Task: estimate the r2SCAN result for Nb6 Ta2 Ti1 in C2/m, no. 12.
Answer: density of states at the Fermi level 1.37 per eV per atom

Task: estimate the r2SCAN result for Si1 Ti1 V1 in Pnma, no. 62.
Answer: density of states at the Fermi level 0.60 per eV per atom

Task: estimate the r2SCAN result for Ga2 La1 Ru1 in P21/m, no. 11.
Answer: density of states at the Fermi level 0.40 per eV per atom

Task: estimate the r2SCAN result for Ca2Pt4Al3Sn in P-4m2.
Answer: density of states at the Fermi level 0.45 per eV per atom